formula, symmetry, method, result
CsLuS2, R-3m, PET-OMAD-S (machine-learned potential), volume of the unit cell (hexagonal axes) 322.5 Å³; number of atoms in the cell 12
LiCo₂BO₄, I4̄2m, r²SCAN, conventional cell volume 150.6 Å³; number of formula units Z 2